compound; symmetry; theory; remark; result; measured
indium(III) bromide (InBr3); P-3; DFT-r2SCAN; -; "density 4.83 g/cm³; energy above competing phases 57 meV/atom; cohesive energy 2.56 eV/atom"; InBr3 (C2/m): density 4.74 g/cm³ (298 K), cohesive energy 2.59 eV per atom (heats of formation)
amorphous Cu57W34P9; -; DFT-r2SCAN; a learned potential made the glass; "density 12.515 g/cm³; mean coordination 12.073; mean bond length 2.656 Å; formation energy 0.222 eV/atom"; -
YCo3Ti2N4; P2/m; DFT-r2SCAN; -; "density 6.44 g/cm³; energy above competing phases 208 meV/atom; cohesive energy 5.68 eV/atom; states at Fermi level 0.33 per eV per atom"; -
gallium arsenate (GaAsO4); Cmmm; DFT-r2SCAN; -; "density 6.056 g/cm³; mean distance to the nearest neighbour 1.841 Å; lattice constant a 6.106 Å; lattice constant b 6.511 Å; lattice constant c 2.878 Å; mean distance from the Ga site to its 6 nearest neighbours 1.959 Å"; GaAsO4 (hexagonal, P3121): density 4.2 g/cm³
Ti5Fe4Cu; P4/mmm; DFT-r2SCAN; -; density 6.56 g/cm³; -
a-Hf19.4Al17.7Si4.1O29.4N29.4; -; r²SCAN+rVV10; a learned potential made the glass; "density 6.814 g/cm³; Young's modulus 165 GPa; mean coordination of the cations 4.92; mean bond length 1.991 Å; formation energy -2.42 eV/atom"; -